DFT results

orthorhombic ScSe₃ (Cmcm, no. 63) (under uniaxial strain of +2.4% in the [010] direction) was studied in r2SCAN+D3(BJ), where its lattice parameter along the a axis equals 3.781 Å, its b lattice parameter equals 23.95 Å, its c-axis lattice parameter equals 3.782 Å, its mass density equals 5.466 g/cm3, its nearest-neighbor distance averaged over all atoms equals 2.736 Å and its distance from scandium to the closest atom in its first coordination shell equals 2.797 Å.

Within r²SCAN, cadmium at the tantalum position in tetragonal NiTa₂O₆ (P4₂/mnm, no. 136) (1/8 substitution) is found to have a lattice parameter along the a axis of 4.705 Å, a c-axis lattice parameter of 9.107 Å, an average distance from the dopant site to its 6 nearest neighbors of 2.212 Å and a relative variation of the volume per atom of -0.730 %.

Antimony at the arsenic position in trigonal BaPtAs₂O₈ (P3̄, no. 147) (1/6 substitution) was studied in r²SCAN, where its lattice parameter along the a axis equals 4.999 Å, its c-axis lattice parameter equals 7.966 Å, its average distance from the dopant site to its 4 nearest neighbors equals 1.893 Å and its relative variation of the volume per atom equals 2.169 %.

tetragonal B₂NP (P4̄m2, no. 115) (2 GPa) was studied in r²SCAN, where its lattice parameter along the a axis equals 2.896 Å, its c-axis lattice parameter equals 8.143 Å, its mass density equals 3.240 g/cm3, its nearest-neighbor distance averaged over all atoms equals 1.746 Å, its distance from nitrogen to the closest atom in its first coordination shell equals 1.671 Å and its longest center-to-vertex distance in the N coordination polyhedron equals 1.685 Å.